DFT results

Crystal	Space group	Theory	Result
Rh₄Ga₃Ge	Im3̄m	DFT-r2SCAN	unit-cell volume (Z = 2) 219.5 Å³
AlSb₂O₆	P4₂/mnm	DFT-r2SCAN	cell volume (18 atoms) 203.4 Å³; volume per atom 11.30 Å³
Hf2Pt2InSb	I-42d	DFT-PBE	volume of the conventional unit cell (Z = 4) 522.2 Å³
La₂Pt₄GaAs₃	P4̄m2	DFT-r2SCAN	unit cell volume 196.0 Å³; number of atoms in the cell 10; volume per atom 19.60 Å³
Cu₂Ga₂Si₃P₄Se₄	P4̄	DFT-HSE06	unit cell volume 307.3 Å³; number of formula units Z 1
elemental selenium	P3₁21	PET-OMat-S+D3(BJ) (machine-learned potential)	cell volume V (3 atoms) 75.90 Å³
Ga₇AlP₄Bi₄	R3m	DFT-PBEsol	volume of the unit cell (hexagonal axes) 1227 Å³; number of formula units Z 3
distrontium stannate	Fddd	DFT-r2SCAN	cell volume V 988.9 Å³; number of formula units Z 8
zinc metagermanate	Amm2	rigid-ion Morse (force field)	unit cell volume (10 atoms) 139.8 Å³; volume per atom 13.98 Å³
NbAg	Cmme	MACE-MPA-0 (machine-learned potential)	cell volume V 143.7 Å³; number of formula units Z 4; volume per atom 17.96 Å³
ZnCN2	R3m	DFT-r2SCAN	unit cell volume (hexagonal axes, Z = 9) 486.0 Å³
ZnHg₃Se₄	Cm	PET-OMat-S+D3(BJ) (machine-learned potential)	unit cell volume 442.7 Å³; number of formula units Z 2
B19 WIr	-	DFT-r2SCAN	unit cell volume 59.49 Å³; number of formula units Z 2
lutetium orthophosphate	P4/nbm	DFT-PBEsol	volume of the conventional unit cell 124.0 Å³; number of formula units Z 2
Hg₄Po₃Te	P4̄3m	r²SCAN+rVV10	unit-cell volume (8 atoms) 297.4 Å³
ZrNbFe₂Ir₂Ga₂	P4̄m2	MACE-MPA-0 (machine-learned potential)	conventional cell volume 118.9 Å³; number of formula units Z 1